r2SCAN meta-GGA predicts that orthorhombic RbPuF4 (Pnma) has a Pu-projected spin moment magnitude from a calculation with spin-orbit coupling of 4.22 Bohr magnetons.

r2SCAN meta-GGA predicts that cubic ScCoRhSn (F-43m) has a Co-projected spin moment magnitude from a calculation with spin-orbit coupling of 1.53 Bohr magnetons.

r2SCAN meta-GGA gives tetragonal MnIr6Zn (P4/mmm) a Mn-projected spin moment magnitude from a calculation with spin-orbit coupling of 3.23 Bohr magnetons.

r2SCAN meta-GGA predicts that monoclinic Rh2Pt4Cu3 (C2/m) has a Rh-projected spin moment magnitude from a calculation with spin-orbit coupling of 0.26 Bohr magnetons.

r2SCAN meta-GGA gives monoclinic Fe4NiIr5 (C2/m) a Fe-projected spin moment magnitude from a calculation with spin-orbit coupling of 3.09 Bohr magnetons and a Ni-projected spin moment magnitude from a calculation with spin-orbit coupling of 0.74 Bohr magnetons.

r2SCAN meta-GGA gives rhombohedral Na3CrPu3S8 (R-3m) a Cr-projected spin moment magnitude from a calculation with spin-orbit coupling of 2.88 Bohr magnetons, a Pu-projected spin moment magnitude from a calculation with spin-orbit coupling of 4.33 Bohr magnetons and a net spin moment with SOC of 16.56 μB per formula unit.

r2SCAN meta-GGA predicts that rhombohedral Ce5Th3N8 (R-3m) has a Ce-projected spin moment magnitude from a calculation with spin-orbit coupling of 0.73 Bohr magnetons and a net spin moment with SOC of 4.84 μB per formula unit.

r2SCAN meta-GGA gives cubic TaNbFe2 (Fm-3m) a Ta-projected spin moment magnitude from a calculation with spin-orbit coupling of 0.36 Bohr magnetons, a Nb-projected spin moment magnitude from a calculation with spin-orbit coupling of 0.35 Bohr magnetons, a Fe-projected spin moment magnitude from a calculation with spin-orbit coupling of 1.70 Bohr magnetons and a net spin moment with SOC of 2.08 μB per formula unit.

r2SCAN meta-GGA predicts that Eu2W3O12 (C2/c) has a Eu-projected spin moment magnitude from a calculation with spin-orbit coupling of 5.92 Bohr magnetons and a net spin moment with SOC of 11.95 μB per formula unit.

r2SCAN meta-GGA gives CePt (Cmcm) a Ce-projected spin moment magnitude from a calculation with spin-orbit coupling of 0.88 Bohr magnetons and a net spin moment with SOC of 1.00 μB per formula unit.

r²SCAN+U predicts that monoclinic RbNp(SO4)2 (P21/c) has a Np-projected spin moment magnitude from a calculation with spin-orbit coupling of 3.43 Bohr magnetons and a net spin moment with SOC of 3.89 μB per formula unit.

r2SCAN meta-GGA predicts that hexagonal Ba3NiIr2O9 (P63/mmc) has a Ni-projected spin moment magnitude from a calculation with spin-orbit coupling of 1.72 Bohr magnetons, an Ir-projected spin moment magnitude from a calculation with spin-orbit coupling of 0.76 Bohr magnetons, an O-projected spin moment magnitude from a calculation with spin-orbit coupling of 0.18 Bohr magnetons and a net spin moment with SOC of 5.68 μB per formula unit.